Computed values

Ag5Au2Ga2 in C2/m by r2SCAN -> reflectance at a wavelength of 450 nm 62 %, reflectance at a wavelength of 550 nm 76 %, reflectance at a wavelength of 633 nm 79 %, reflectance at a wavelength of 650 nm 79 %